Calculated properties

With r²SCAN, we obtain for Sn-119 Moessbauer spectrometry of Cu3Sn intermetallic (Cmcm, No. 63) a site-averaged isomer shift δ_IS (CaSnO3 or SnO2 reference) of 1.60 mm/s.
With r²SCAN, we obtain for the 119Sn Mössbauer spectrum of Sr2CdZn4Sn3 (P-4m2) a site-averaged isomer shift δ_IS (CaSnO3 or SnO2 reference) of 1.86 mm/s.
Calculations on Sn-119 Moessbauer spectrometry of Cu10Co4MnSn5S20 (I-4, No. 82) with r²SCAN yield a site-averaged isomer shift δ_IS (CaSnO3 or SnO2 reference) of 1.69 mm/s.